We ran PET-OMAD-S (machine-learned potential) on Y4Ga3BN8 in P3m1 and found that its cell volume is 223.7 Å³, its number of formula units Z is 1 and its volume per atom is 13.98 Å³.

When Bi2GeO5 in Cmc21 is calculated with r²SCAN, the unit cell volume (32 atoms) is 468.5 Å³.

When rock-salt SnTe in Fm-3m is calculated with r2SCAN+rVV10, the unit cell volume (8 atoms) is 253.4 Å³ and the volume per atom is 31.68 Å³.

When Ga4Pb4GeS12 in P-421c is calculated with revTPSS, the conventional cell volume (42 atoms) is 995.8 Å³.

When Al3Ca2 in Fdd2 is calculated with r2SCAN+D3(BJ)+SOC, the conventional cell volume is 958.9 Å³, the number of atoms in the cell is 40 and the volume per atom is 23.97 Å³.

When CuNi2Ti in Pmmn is calculated with PET-OMat-S (machine-learned potential), the unit-cell volume is 96.54 Å³, the number of formula units Z is 2 and the volume per atom is 12.07 Å³.

When CuLiO2 in Imm2 is calculated with r2SCAN+rVV10, the unit cell volume is 84.56 Å³ and the number of atoms in the cell is 8.

When ZnLi in P4/mmm is calculated with MS2, the unit-cell volume is 27.61 Å³ and the number of formula units Z is 1.